Simulation summary

crystal	symmetry	system	method	remark	surface energy [J/m²]
Ca4Sb2N(100) slab	I4/mmm, No. 139	7.1-Å-thick slab	HSE06	doubtful: it includes the strain energy of another functional's geometry	0.76